Within HISS, a RhBa3C3N3(0001) slab (space group P6_3/m, #176) (d_slab = 11.5 Å) is found to have a surface electron affinity of 1.64 eV. Within HSE06 with spin–orbit coupling, Ga2AuCuS4 (space group I-4, #82) is found to have a undoped Seebeck coefficient (900 K) of -664 μV/K. Within r2SCAN, Ni2IrSb (space group P4/mmm) is found to have a volume of 13.6 Å³ per atom. Zn4Pt3RhSr2 (space group P-4m2, #115) was studied in r2SCAN, where its states at Fermi level with spin-orbit coupling equals 0.31 per eV per atom. Fe6VGe (space group P4/mmm, #123) was studied in r2SCAN, where its electrons per atom (filled shells, Ge 4p) equals 3.4 and its band centre from the Fermi level (filled shells, Ge 4p) equals -4.61 eV. Pd4Ni (space group I4/mmm, #139) was studied in r2SCAN, where its shear modulus equals 67.0 GPa, its Young's modulus equals 180 GPa, its Poisson ratio equals 0.34, its density equals 11.4 g/cm³, its hydrostatic bulk modulus equals 187 GPa and its universal anisotropy index equals 0.83. Within r2SCAN, Ti3Hf2Sb2 (space group C2/m, #12) is found to have an electrons per atom (filled shells, Hf 5d) of 3.2, a band centre from the Fermi level (filled shells, Hf 5d) of -1.82 eV, an electrons per atom (filled shells, Ti 3d) of 2.9, a band centre from the Fermi level (filled shells, Ti 3d) of -1.42 eV, an electrons per atom (filled shells, Sb 5s) of 1.5 and a band centre from the Fermi level (filled shells, Sb 5s) of -10.48 eV. Pd4Pt2B (space group Fddd) was studied in G0W0@r2SCAN, where its lifetime of electrons at 2 eV by G0W0 equals 8.5 fs, its inelastic mean free path of electrons at 2 eV by G0W0 equals 6.1 nm, its inelastic mean free path of electrons at 5 eV by G0W0 equals 1.2 nm, its lifetime of holes at 2 eV by G0W0 equals 2.3 fs and its inelastic mean free path of holes at 2 eV by G0W0 equals 0.5 nm. lanthanum tungsten nitride (space group Pmc2_1, #26) was studied in r2SCAN, where its hole mass (along a) equals 0.56 m_e, its hole mass (along b) equals 1.1 m_e and its hole mass (along c) equals 1.5 m_e. Within GW (G0W0@r2SCAN), BaBS3 (space group P1, #1) is found to have a calculated least direct gap of 3.21 eV, a quasiparticle weight at valence top of 0.77, a quasiparticle weight at conduction bottom of 0.80, a calculated band gap with spin-orbit coupling of 3.18 eV and a calculated least direct gap with spin-orbit coupling of 3.21 eV. Within r2SCAN, Ga2Rh2Sr (space group I4/mmm, #139) is found to have a field gradient Vzz (Ga) of 2.75 ×10²¹ V/m², a field gradient's asymmetry (Ga) of 0.00, a quadrupole coupling size (Ga) of 11.4 MHz and a highest NQR line (Ga) of 5.68 MHz. Within r2SCAN with HSE06 band edges, a substitutional F impurity at the S site (F_S) in disodium tetrasulfide (space group I-42d, #122) (Wyckoff position 16e at (0.03, 0.25, 0.3)) (remark: further charges may be stable) is found to have a unpaired electrons (charge 0) of 1 and a unpaired electrons (charge -1) of 0.00. Within r2SCAN, Al2ScLa2 (space group P4/mbm, #127) is found to have an interband ε2 (0.5 eV) of 50, an interband ε2 (0.75 eV) of 58, an interband ε2 (1 eV) of 47, an interband ε2 (1.25 eV) of 29, an interband ε2 (1.5 eV) of 17 and an interband ε2 (2 eV) of 15. Within r2SCAN, Au2ScSr (space group Fm-3m, #225) is found to have a plasma frequency of 5.77 eV, a rms Fermi velocity of 6.03 ×10⁵ m/s and a resistivity times mean free path of 9.47 ×10⁻¹⁶ Ω m². Within r2SCAN with HSE06 band edges, Cd/GaP (100) (remark: this method failed a lab check: a barrier's change between two contacts on one III–V crystal; this method failed a lab check: a barrier's change between two nitrides or other such compounds on Si or Ge) is found to have an electron barrier of 1.49 eV and a hole barrier of 0.745 eV. Sc2Y3SiTe5 (space group C2/m, #12) (-0.8% (010) biaxial strain) was studied in r2SCAN, where its lattice constant a equals 13.43 Å, its lattice constant b equals 6.012 Å, its lattice constant c equals 8.422 Å, its density equals 5.275 g/cm³, its mean distance to the nearest neighbour equals 2.895 Å and its shortest distance from Si to its first shell of neighbours equals 2.741 Å. Within PBEsol, a Hf2MgLuN4(001) slab (space group Imma, #74) is found to have a surface energy of 1.46 J/m². Ca4Sb2N (space group I4/mmm, #139) was studied in r2SCAN+rVV10, where its absorption of a small sphere in water (400 to 700 nm) equals 1.8 μm²/μm³ and its absorption of a small sphere in water (700 to 1350 nm) equals 19 μm²/μm³. Zn3SeS2 (space group Cc, #9) was studied in r2SCAN, where its mean on site force constant (Zn) equals 107 N/m, its mean on site force constant (Se) equals 151 N/m and its mean on site force constant (S) equals 152 N/m. a defect chalcopyrite cobalt thiogallate(001) slab (terminated by half a layer of Ga, with 2 S beneath, from the bulk band edges) was studied in r2SCAN, where its surface electron affinity equals 4.63 eV. Within r2SCAN+U, NiAgF3 (space group Cmcm, #63) is found to have a field gradient Vzz (Ag) of 3.58 ×10²¹ V/m², a field gradient's asymmetry (Ag) of 0.18, a field gradient Vzz (Ni) of -2.02 ×10²¹ V/m², a field gradient's asymmetry (Ni) of 0.20, a quadrupole coupling size (Ni) of 7.91 MHz and a highest NQR line (Ni) of 3.98 MHz. Within r2SCAN+rVV10, Ag2CaBaSb2 (space group P-3m1, #164) is found to have a quadrupole coupling size (Sb) of 156 MHz and a highest NQR line (Sb) of 46.9 MHz. Within r2SCAN+rVV10 with HSE06 band edges, Ni(111) on Na2O(110) (antifluorite structure) is found to have an electron barrier of 0.949 eV. Within r2SCAN, AlMg4Ba2Ge3 (space group P-4m2, #115) is found to have an interband ε2 (3 eV) of 17 and an interband ε2 (5 eV) of 5.3.